| compound | space group | system | method | remark | result | experimental value |
|---|---|---|---|---|---|---|
| Rb2TlMnCl6 | #2 | - | r²SCAN+U+rVV10 | - | E_hull 47 meV/atom; total density of states (TDOS) at E_F 0.12 per eV per atom; band value of the electronic specific heat coefficient 2.8 mJ/(mol K²); D_calc 3.75 g/cm³; E_form (SOC) -1.672 eV atom⁻¹ | - |
| La3Au2Ge4 | C2/m | - | DFT-r2SCAN | - | E_hull 0.0 meV/atom; E_coh 4.72 eV atom⁻¹; total density of states (TDOS) at E_F 0.49 per eV per atom; band value of the electronic specific heat coefficient 10.44 mJ/(mol K²); D_calc 8.48 g/cm³; E_form (SOC) -0.944 eV atom⁻¹ | - |
| W2Ti2S7Se | #156 | (0001) plane strained biaxially by +1.5% | PBEsol+DMFT | - | electronic specific-heat coefficient γ 6.55 mJ/(mol K²) | - |
| Li2O | #225 | - | DFT-r2SCAN | - | vib. entropy (50 K) 0.3 J/(mol K); vib. entropy (100 K) 3.3 J/(mol K); vib. entropy (200 K) 18.0 J/(mol K); vib. entropy (298 K) 35.4 J/(mol K); vib. entropy (600 K) 78.0 J/(mol K); vib. entropy (1000 K) 114.0 J/(mol K) | standard entropy 9.1 cal/(mol K) (298 K) |
| Tl2PtI5 | #69 | - | r²SCAN+rVV10 | - | E_hull 111 meV/atom; E_coh 2.62 eV atom⁻¹; total density of states (TDOS) at E_F 0.06 per eV per atom; band value of the electronic specific heat coefficient 1.20 mJ/(mol K²); D_calc 6.56 g/cm³; E_form (SOC) -0.310 eV atom⁻¹ | - |
| YRh2GeSi | #107 | - | DFT-r2SCAN | - | E_hull 0.0 meV/atom; E_coh 5.79 eV atom⁻¹; total density of states (TDOS) at E_F 0.47 per eV per atom; band value of the electronic specific heat coefficient 5.50 mJ/(mol K²); D_calc 7.82 g/cm³ | - |
| LaCN2F | #63 | - | DFT-PBEsol | - | lowest zone-center optical phonon frequency (negative if imaginary) 94.96 cm^-1; directionally averaged linear coefficient of thermal expansion (CTE) at 300 K 13.42 ppm/K; Gruneisen gamma at 300 K 1.790; constant-pressure heat capacity at 300 K 93.65 J/(mol K); entropy at 298.15 K 105.60 J/(mol K) | - |
| CaLa2Cu4Si4 | #71 | - | DFT-r2SCAN | - | E_hull 11 meV/atom; E_coh 4.60 eV atom⁻¹; total density of states (TDOS) at E_F 0.40 per eV per atom; band value of the electronic specific heat coefficient 10.3 mJ/(mol K²); D_calc 5.43 g/cm³ | - |
| anti-CdI2-type Ti2O | #164 | - | PBEsol+DMFT | - | electronic specific-heat coefficient γ 3.024 mJ/(mol K²) | - |
| LaMgRh | #62 | - | DFT-r2SCAN | - | E_hull 0.0 meV/atom; E_coh 4.31 eV atom⁻¹; total density of states (TDOS) at E_F 0.51 per eV per atom; band value of the electronic specific heat coefficient 3.63 mJ/(mol K²); D_calc 6.53 g/cm³ | - |
| NbNiRuGa | I-4m2 | - | DFT-r2SCAN | - | E_hull 97 meV/atom; E_coh 5.45 eV atom⁻¹; total density of states (TDOS) at E_F 0.19 per eV per atom; band value of the electronic specific heat coefficient 1.76 mJ/(mol K²); D_calc 9.61 g/cm³ | - |
| YNi9Si3 | #12 | - | DFT-r2SCAN | - | E_hull 62 meV/atom; E_coh 5.08 eV atom⁻¹; total density of states (TDOS) at E_F 0.64 per eV per atom; band value of the electronic specific heat coefficient 19.6 mJ/(mol K²); D_calc 7.61 g/cm³ | - |
| Ta3W2Ru | #123 | - | DFT-r2SCAN | - | E_hull 11 meV/atom; E_coh 7.94 eV atom⁻¹; total density of states (TDOS) at E_F 0.46 per eV per atom; band value of the electronic specific heat coefficient 6.48 mJ/(mol K²); D_calc 17 g/cm³; E_form (SOC) -0.258 eV atom⁻¹ | - |
| Sn(AsO4)F | #62 | - | DFT-r2SCAN | - | vib. entropy (50 K) 12.6 J/(mol K); vib. entropy (100 K) 40.6 J/(mol K); vib. entropy (200 K) 97.3 J/(mol K); vib. entropy (298 K) 144.2 J/(mol K); vib. entropy (600 K) 245.7 J/(mol K); vib. entropy (1000 K) 329.0 J/(mol K) | - |
| La2Ni4IrSb3 | #115 | - | DFT-r2SCAN | - | E_hull 76 meV/atom; E_coh 4.74 eV atom⁻¹; total density of states (TDOS) at E_F 0.76 per eV per atom; band value of the electronic specific heat coefficient 18.0 mJ/(mol K²); D_calc 9.20 g/cm³; E_form (SOC) -0.613 eV atom⁻¹ | - |
| Ca2PN3 | Cmce | - | DFT-r2SCAN | - | heat capacity C_v at 50 K 9.6 J/(mol K); heat capacity C_v at 100 K 38.4 J/(mol K); heat capacity C_v at 200 K 80.4 J/(mol K); heat capacity C_v at 298 K 104.4 J/(mol K); heat capacity C_v at 600 K 133.2 J/(mol K); heat capacity C_v at 1000 K 143.4 J/(mol K) | - |
| amorphous Si0.58Ca0.42O1.58 | - | - | r²SCAN+rVV10 | a learned potential made the glass | vibrational contribution to the entropy at 300 K 2.03 k_B per atom; zero-point energy 88.2 meV/atom | - |
| quartz-type AlAsO4 | - | - | harmonic phonons in HSE06 (as a correction to r²SCAN's) | - | HSE06 vibrational entropy S_vib at 298 K 105.6 J/(mol K); isochoric phonon heat capacity at 298 K (harmonic, HSE06 hybrid functional) 99.6 J/(mol K); upper edge divided by lower edge of the lowest-frequency gap in the HSE06 phonon spectrum (set to 1 without a gap) 1.1; HSE06 hybrid-functional frequency of the top Gamma-point mode excluding the LO shift 1050 cm^-1; largest imaginary phonon frequency (HSE06, given as negative, 0 if none) 0 cm^-1; HSE06 frequency of the softest zone-centre optic mode (negative when imaginary) 46 cm^-1 | - |
| CSi7 | #25 | - | PET-OMAD-S (machine-learned potential) | - | lowest zone-center optical phonon frequency (negative if imaginary) 106.7 cm^-1; directionally averaged linear coefficient of thermal expansion (CTE) at 300 K 1.737 ppm/K; Gruneisen gamma at 300 K 0.292; constant-pressure heat capacity at 300 K 152.64 J/(mol K); entropy at 298.15 K 144.40 J/(mol K) | - |
| Mo6O11 | P-1 | - | r²SCAN+U | - | E_hull 43 meV/atom; total density of states (TDOS) at E_F 0.07 per eV per atom; band value of the electronic specific heat coefficient 2.7 mJ/(mol K²); D_calc 6.22 g/cm³ | - |
| Zn9In3Ga2 | #71 | - | DFT-r2SCAN | - | E_hull 98 meV/atom; E_coh 1.77 eV atom⁻¹; total density of states (TDOS) at E_F 0.32 per eV per atom; band value of the electronic specific heat coefficient 10.5 mJ/(mol K²); D_calc 7.17 g/cm³ | - |
| K2Bi8Se13 | #12 | - | r²SCAN+rVV10 | - | vib. entropy (50 K) 198 J/(mol K); vib. entropy (100 K) 469 J/(mol K); vib. entropy (200 K) 826 J/(mol K); vib. entropy (298 K) 1046 J/(mol K); vib. entropy (600 K) 1442 J/(mol K); vib. entropy (1000 K) 1734 J/(mol K) | - |
| ZrTiVS6 | #8 | using the ZrTiVSe6 cell parameters | PBEsol+DMFT | - | electronic specific-heat coefficient γ 55.638 mJ/(mol K²) | - |
| Mg4PtAg | #12 | - | DFT-r2SCAN | - | E_hull 72 meV/atom; E_coh 2.98 eV atom⁻¹; total density of states (TDOS) at E_F 0.28 per eV per atom; band value of the electronic specific heat coefficient 4.02 mJ/(mol K²); D_calc 6.06 g/cm³; E_form (SOC) -0.397 eV atom⁻¹ | - |